Crystal	Symmetry	System	Functional	Remark	Result
Na5Zr2F13	C2/m, monoclinic	-	r2SCAN shifted to the HSE06 gap	-	refractive index at 589 nm (along c) 1.43; refractive index at 589 nm (perpendicular to the bc plane) 1.44; refractive index at 589 nm (along b) 1.45
Ti3Pt2Ga	P4/mmm	-	r2SCAN+SOC	-	density of states within about 0.4 eV of the Fermi level 0.891 states/eV per atom
non-crystalline Zr-Ga-W-O (cation ratio Zr:Ga:W = 51:26:23)	-	-	r2SCAN+rVV10	a learned potential made the glass	density 5.629 g/cm³; Young's modulus 92.230 GPa; mean coordination of the cations 5.684; mean bond length 2.021 Å; formation energy -2.884 eV/atom
Sc6Sb3AsSe2	C2/m, monoclinic	-	MGGAC	-	density of states within about 0.4 eV of the Fermi level 0.360 states/eV per atom
MgAu2Zn2	I4/mmm, tetragonal	-	r2SCAN	-	resistivity times mean free path along worst axis 12.8 ×10⁻¹⁶ Ω m²
RaSnO3	Pm-3m, cubic	-	r2SCAN	-	volume 14.7 Å³ per atom
Cs2ZrBr4Cl2	C2/m, monoclinic	-	r2SCAN+rVV10	-	distance to the next valence band 0.09 eV
Ba5Sb2O2	P4/mmm, tetragonal	p-type conduction	HSE06 + spin-orbit coupling	-	highest power factor over relaxation time (with a coefficient of at least 100 microvolt per K, 300 K) 2.6 ×10¹⁰ W/(m K² s)
Cu2AsO5	Cmcm, orthorhombic	-	r2SCAN	-	energy above hull 113 meV/atom; cohesive energy 3.97 eV/atom; density 5.47 g/cm³
MgTiO3(0001) (ilmenite structure) with a Pd(001) overlayer	-	-	r2SCAN+rVV10	this method failed a lab check: a work of adhesion's change between two substrates	work of separation 1.04 J/m²; work of adhesion (at most twice the metal's surface energy) 1.04 J/m²; contact angle 120 degrees
Ba16WGe16Si15	R3, rhombohedral	-	r2SCAN	-	net moment 0.00 μB per atom
cadmium tin arsenide	Pmm2, orthorhombic	-	MS-PBEl	doubtful: it includes the strain energy of another functional's geometry	energy relative to the I-42d order 22.49 meV/atom
Ca2BrCl3	C2/m	-	r2SCAN+rVV10 shifted to the HSE06 gap	-	onset of direct absorption at 1 per μm 6.62 eV; theoretical onset above band gap 0.28 eV; onset of direct absorption at 10 per μm 6.95 eV; direct absorption at 589 nm 0.00 per μm; efficiency of an ideal solar cell 0.5 μm thick by direct absorption 0.0 %
Tl3Ho2TmSe6	C2/m, monoclinic	-	r2SCAN+rVV10	4f levels left out	energy above hull 0.0 meV/atom; density 7.84 g/cm³; formation energy with spin-orbit coupling -1.568 eV/atom
Ca4RhIn	C2/c, monoclinic	-	r2SCAN	-	permittivity at 633 nm (ε1) -7.3; permittivity at 633 nm (ε2) 11
Cu2Cr3GeS8	R-3m, rhombohedral	(0001) slab, outermost layer half a plane of Ge, subsurface Cu	r2SCAN	-	outer atoms move out from slab middle (Ge) 0.03 Å